formula & space group & case & functional & remark & result \\
\hline
Ca3AsN & Pnma & O on As's site & r2SCAN with HSE06 band edges & - & emission width at 300 K (hole capture at charge 0) 0.46 eV \\
orthorhombic BaF4GeO & Pbcm & Sb atom occupying a Ge lattice site (Sb(Ge)) & r2SCAN with HSE06 band edges & - & emission width at 300 K (hole capture at charge -1) 0.82 eV \\
Ta3N5 & Cmcm & P on N's site, site 8f at 0 0.31 0.07 & r2SCAN with HSE06 band edges & further charges may be stable & emission width at 300 K (hole capture at charge +3) 0.45 eV \\
triclinic Li2O4Rb2Si & P-1 & O vacancy (V(O)), Wyckoff position 2i (0.23, 0.21, 0.9) & r2SCAN with HSE06 band edges & further charges may be stable & emission width at 300 K (hole capture at charge 0) 0.74 eV \\
AlSb & - & Sb vacancy (V(Sb)) & r2SCAN+rVV10 with HSE06 band edges & further charges may be stable & emission width at 300 K (electron capture at charge 0) 0.34 eV \\
orthorhombic Ba2GaInO5 & Imma & Ba vacancy (V(Ba)) & r2SCAN with HSE06 band edges & further charges may be stable & emission width at 300 K (electron capture at charge -1) 0.56 eV \\
rhombohedral DyNaSe2 & R-3m & Dy vacancy (V(Dy)) & r2SCAN+rVV10 with HSE06 band edges & further charges may be stable & emission width at 300 K (electron capture at charge -2) 0.38 eV \\
hexagonal beta-CCuNS & - & Si atom occupying a N lattice site (Si(N)) & r2SCAN with HSE06 band edges & - & emission width at 300 K (electron capture at charge 0) 0.42 eV \\
beta-N4Si3 & - & Sb atom occupying a Si lattice site (Sb(Si)) & r2SCAN with HSE06 band edges & - & emission width at 300 K (hole capture at charge 0) 0.77 eV \\
monoclinic S2Si & P21/c & Al atom occupying a Si lattice site (Al(Si)) & r2SCAN+rVV10 with HSE06 band edges & further charges may be stable & emission width at 300 K (electron capture at charge 0) 0.39 eV \\
rhombohedral GeI6K2O18 & R-3 & Ga atom occupying a Ge lattice site (Ga(Ge)) & r2SCAN with HSE06 band edges & - & emission width at 300 K (electron capture at charge 0) 0.74 eV \\
gamma-Ba4O9Ta2 & P63/m & O vacancy (V(O)), 6h site at (0.47, 0.05, 0.25) & r2SCAN with HSE06 band edges & From another starting structure this defect rearranged the whole cell, so a lower form exists, its energies are upper limits, and its levels may be wrong & emission width at 300 K (hole capture at charge +1) 0.66 eV \\
RbLaW2O8 & C2/m & Eu on La's site & r2SCAN with HSE06 band edges & - & emission width at 300 K (hole capture at charge -1) 0.47 eV \\
wolframite-type O4ScTa & - & Ta-on-Sc antisite (Ta(Sc)) & r2SCAN with HSE06 band edges & - & emission width at 300 K (hole capture at charge +1) 0.61 eV \\
double perovskite Ca2MgO6W & - & N atom occupying an O lattice site (N(O)), 4e (0.26, 0.72, 0.45) & r2SCAN with HSE06 band edges & further charges may be stable & emission width at 300 K (electron capture at charge 0) 0.75 eV \\
monoclinic Bi2O4Sr & C2/m & O self-interstitial (O(i)) & HSE06 hybrid DFT & - & emission width at 300 K (hole capture at charge -1) 0.64 eV \\
ZnSiSb2 & I-42d & O on Sb's site & r2SCAN+rVV10 with HSE06 band edges & further charges may be stable & emission width at 300 K (hole capture at charge 0) 0.31 eV \\
BeGeN2 & Pna21 & N vacancy, site 4a at 0.07 0.12 0.37 & r2SCAN with HSE06 band edges & further charges may be stable & emission width at 300 K (hole capture at charge 0) 0.55 eV \\
Sr3Ta6Si4O26 & P-62m & N on O's site, site 3g at 0.71 0 0.5 & r2SCAN with HSE06 band edges & further charges may be stable & emission width at 300 K (electron capture at charge 0) 0.80 eV \\
wolframite-type NbO4Sc & - & N atom occupying an O lattice site (N(O)), 4g site at (0.28, 0.39, 0.06) & HSE06 hybrid DFT & further charges may be stable & emission width at 300 K (electron capture at charge 0) 0.75 eV \\
scheelite SrWO4 & I41/a & Nd on Sr's site & r2SCAN with HSE06 band edges & further charges may be stable & emission width at 300 K (hole capture at charge 0) 0.70 eV \\
rhombohedral ordered Ga0.5Al0.5F3 & R-3 & S atom occupying a F lattice site (S(F)) & r2SCAN with HSE06 band edges & further charges may be stable & emission width at 300 K (hole capture at charge -1) 0.76 eV \\
orthorhombic AlP3Sr3 & Cmce & Fe atom occupying an Al lattice site (Fe(Al)) & r2SCAN+rVV10 with HSE06 band edges & - & emission width at 300 K (hole capture at charge -1) 0.34 eV \\
tetragonal ordered CdTe0.5Se0.5 & I-42d & vanadium atom occupying a Cd lattice site & r2SCAN+rVV10 with HSE06 band edges & - & emission width at 300 K (hole capture at charge 0) 0.30 eV \\
orthorhombic Ga5P3Se3 & Pmm2 & Mg atom occupying a Ga lattice site (Mg(Ga)), 2g site at (0, 0.34, 0.01) & r2SCAN with HSE06 band edges & further charges may be stable & emission width at 300 K (electron capture at charge 0) 0.33 eV \\
tetragonal AgKO & I4/mmm & O vacancy (V(O)) & r2SCAN with HSE06 band edges & further charges may be stable & emission width at 300 K (electron capture at charge +1) 0.33 eV \\
hexagonal O3ScY & P63cm & Mg atom occupying an Y lattice site (Mg(Y)), Wyck. 4b, frac. coords. 1/3 2/3 0.04 & r2SCAN with HSE06 band edges & further charges may be stable & emission width at 300 K (electron capture at charge 0) 0.72 eV \\
antipolar orthorhombic O2Zr & - & Al atom occupying a Zr lattice site (Al(Zr)) & r2SCAN with HSE06 band edges & - & emission width at 300 K (electron capture at charge 0) 0.61 eV \\
orthorhombic CaO3Zr & - & O vacancy (V(O)), Wyckoff position 4c at (0.46, 0.25, 0.61) & DD-RSH-CAM & further charges may be stable & emission width at 300 K (hole capture at charge +1) 0.66 eV \\